{"formula": "La9In5S21", "sg": "R3, No. 146", "xc": "r2SCAN shifted to the HSE06 gap", "ordinary index n_o at 589 nm (E ⊥ c)": 2.68, "refractive index n_c at 589 nm": 2.67}
{"formula": "Sr2LaInTe4", "sg": "P2/m, No. 10", "xc": "r2SCAN+rVV10 shifted to the HSE06 gap", "RI (589 nm, ⊥ bc plane)": 3.09, "RI at 589 nm (along b)": 3.19, "refractive index n_c at 589 nm": 3.71}
{"formula": "Sc2IBr2", "sg": "C2/m, No. 12", "xc": "r2SCAN+rVV10 shifted to the HSE06 gap", "index of refraction at 589 nm for light polarized 40° from the c-axis": 1.73, "refractive index n at 20° from [100] (λ = 589 nm)": 1.87, "RI at 589 nm (along b)": 2.09}
{"formula": "Sr2PbSe3", "sg": "Immm, No. 71", "xc": "r2SCAN+rVV10 shifted to the HSE06 gap", "real part of the refractive index for E ∥ a at 589 nm": 2.77, "RI at 589 nm (along b)": 3.36, "refractive index n_c at 589 nm": 2.75}
{"formula": "CaHfO3", "sg": "P4mm", "xc": "r2SCAN shifted to the HSE06 gap", "ordinary index n_o at 589 nm (E ⊥ c)": 1.96, "refractive index n_c at 589 nm": 1.95}
{"formula": "CsLuP2S6", "sg": "P-1, No. 2", "xc": "r2SCAN+rVV10 shifted to the HSE06 gap", "RI at 589 nm (vibration direction 21° from b)": 2.17, "refractive index n at 21° from [100] (λ = 589 nm)": 2.22, "index of refraction at 589 nm for light polarized 28° from the c-axis": 2.40}
{"formula": "CoF2", "sg": "Pnma, No. 62", "xc": "r2SCAN+U shifted to the HSE06 gap", "real part of the refractive index for E ∥ a at 589 nm": 1.55, "RI at 589 nm (along b)": 1.56, "refractive index n_c at 589 nm": 1.51, "measured": "CoF2 (P42/mnm): refractive index = 1.52 (at 589 nm, in the basal plane), refractive index = 1.547 (at 589 nm, along c)"}
{"formula": "YMgInSe3", "sg": "Cmcm, No. 63", "xc": "r2SCAN+rVV10 shifted to the HSE06 gap", "real part of the refractive index for E ∥ a at 589 nm": 2.97, "RI at 589 nm (along b)": 3.01, "refractive index n_c at 589 nm": 2.89}
{"formula": "LaBiGeO5", "sg": "Pbca", "xc": "r2SCAN shifted to the HSE06 gap", "real part of the refractive index for E ∥ a at 589 nm": 2.05, "RI at 589 nm (along b)": 2.03, "refractive index n_c at 589 nm": 2.04}
{"formula": "CeMgCl6", "sg": "C2/m, No. 12", "xc": "r2SCAN+rVV10 shifted to the HSE06 gap", "RI at 589 nm (along b)": 1.92, "index of refraction at 589 nm for light polarized 47° from the c-axis": 2.04, "refractive index n at 30° from [100] (λ = 589 nm)": 2.05}
{"formula": "PaPuO4", "sg": "R-3m", "xc": "r2SCAN shifted to the HSE06 gap", "ordinary index n_o at 589 nm (E ⊥ c)": 2.97, "refractive index n_c at 589 nm": 3.26}
{"formula": "Tl2Ni(CN)4", "sg": "P21/c", "xc": "r2SCAN shifted to the HSE06 gap", "RI (589 nm, ⊥ bc plane)": 2.02, "refractive index n_c at 589 nm": 2.09, "RI at 589 nm (along b)": 2.12}
{"formula": "Cu2MgRh4S8", "sg": "R-3m, No. 166", "xc": "r2SCAN shifted to the HSE06 gap", "ordinary index n_o at 589 nm (E ⊥ c)": 4.16, "refractive index n_c at 589 nm": 4.72}
{"formula": "Ca2ZrTiN4", "sg": "P2/m, No. 10", "xc": "r2SCAN shifted to the HSE06 gap", "n (λ = 589 nm, E nearly ⊥ ab)": 3.56, "refractive index n at 6° from [100] (λ = 589 nm)": 3.83, "RI at 589 nm (along b)": 3.83}
{"formula": "C16H12CdCl2N4O2", "sg": "C2/c", "xc": "r2SCAN+rVV10 shifted to the HSE06 gap", "RI at 589 nm (along b)": 1.68, "real part of the refractive index for E ∥ a at 589 nm": 1.93, "refractive index at 589 nm normal to the ab plane": 2.13}
{"formula": "Bi(NO3)3", "sg": "P2_1/c, No. 14", "xc": "r2SCAN+rVV10 shifted to the HSE06 gap", "refractive index n at 37° from [100] (λ = 589 nm)": 1.80, "RI at 589 nm (along b)": 1.83, "index of refraction at 589 nm for light polarized 40° from the c-axis": 1.91}
{"formula": "m-Ag2Mo2O7", "xc": "r2SCAN shifted to the HSE06 gap", "n (λ = 589 nm, E nearly ⊥ ab)": 2.46, "RI at 589 nm (along b)": 2.48, "refractive index n at 9° from [100] (λ = 589 nm)": 2.51}
{"formula": "RbNbBr3Cl3", "sg": "R3m", "xc": "r2SCAN+rVV10 shifted to the HSE06 gap", "ordinary index n_o at 589 nm (E ⊥ c)": 2.31, "refractive index n_c at 589 nm": 2.24}
{"formula": "BaSb2S4", "sg": "Cmcm, No. 63", "xc": "r2SCAN+rVV10 shifted to the HSE06 gap", "real part of the refractive index for E ∥ a at 589 nm": 4.17, "RI at 589 nm (along b)": 4.00, "refractive index n_c at 589 nm": 4.42}
{"formula": "LiHfO(PO4)", "sg": "C2/c, No. 15", "xc": "r2SCAN shifted to the HSE06 gap", "RI (589 nm, ⊥ bc plane)": 1.67, "RI at 589 nm (along b)": 1.71, "refractive index n_c at 589 nm": 1.79}
{"formula": "BiGaSnO5", "sg": "C2/c, No. 15", "xc": "r2SCAN shifted to the HSE06 gap", "refractive index n at 29° from [100] (λ = 589 nm)": 2.16, "index of refraction at 589 nm for light polarized 52° from the c-axis": 2.22, "RI at 589 nm (along b)": 2.23}
{"formula": "CaRuCl6", "sg": "C2/m", "xc": "r2SCAN+rVV10 shifted to the HSE06 gap", "RI at 589 nm (vibration direction 38° from b)": 1.79, "index of refraction at 589 nm for light polarized 56° from the c-axis": 2.04, "index of refraction at 589 nm for light polarized 37° from the c-axis": 2.09}
{"formula": "C23H13NO2", "sg": "P2_1/m, No. 11", "xc": "r2SCAN+rVV10 shifted to the HSE06 gap", "RI at 589 nm (along b)": 1.73, "index of refraction at 589 nm for light polarized 45° from the c-axis": 2.19, "refractive index n at 40° from [100] (λ = 589 nm)": 2.43}
{"formula": "SmTbN2", "sg": "R-3m, No. 166", "xc": "r2SCAN shifted to the HSE06 gap", "ordinary index n_o at 589 nm (E ⊥ c)": 2.81, "refractive index n_c at 589 nm": 2.80}
{"formula": "LuBiO3", "sg": "R3c, No. 161", "xc": "r2SCAN shifted to the HSE06 gap", "ordinary index n_o at 589 nm (E ⊥ c)": 2.29, "refractive index n_c at 589 nm": 2.26}
{"formula": "BaIn2Se4", "sg": "I422", "xc": "r2SCAN+rVV10 shifted to the HSE06 gap", "ordinary index n_o at 589 nm (E ⊥ c)": 2.55, "refractive index n_c at 589 nm": 2.79}
{"formula": "Sr4HgSn2", "sg": "R-3m", "xc": "r2SCAN shifted to the HSE06 gap with spin–orbit coupling", "ordinary index n_o at 589 nm (E ⊥ c)": 3.22, "refractive index n_c at 589 nm": 3.29}
{"formula": "NaBeScTe3", "sg": "Cmcm, No. 63", "xc": "r2SCAN+rVV10 shifted to the HSE06 gap", "real part of the refractive index for E ∥ a at 589 nm": 3.61, "RI at 589 nm (along b)": 3.05, "refractive index n_c at 589 nm": 3.41}
{"formula": "CeBiCl6", "sg": "C2/m, No. 12", "xc": "r2SCAN+rVV10 shifted to the HSE06 gap", "RI at 589 nm (along b)": 1.75, "refractive index n at 36° from [100] (λ = 589 nm)": 1.81, "index of refraction at 589 nm for light polarized 51° from the c-axis": 1.82}
{"formula": "Lu2O2(O2)", "sg": "C2/m, No. 12", "xc": "r2SCAN shifted to the HSE06 gap", "index of refraction at 589 nm for light polarized 30° from the c-axis": 1.90, "RI at 589 nm (along b)": 1.91, "refractive index n at 24° from [100] (λ = 589 nm)": 2.06}
{"formula": "RbPrNb2O7", "sg": "Imma", "xc": "r2SCAN shifted to the HSE06 gap", "real part of the refractive index for E ∥ a at 589 nm": 2.05, "RI at 589 nm (along b)": 2.07, "refractive index n_c at 589 nm": 2.07}
{"formula": "C10H9NO2Se", "sg": "P-1, No. 2", "xc": "r2SCAN+rVV10 shifted to the HSE06 gap", "RI at 589 nm (vibration direction 32° from b)": 1.59, "refractive index n at 22° from [100] (λ = 589 nm)": 2.06, "index of refraction at 589 nm for light polarized 55° from the c-axis": 2.15}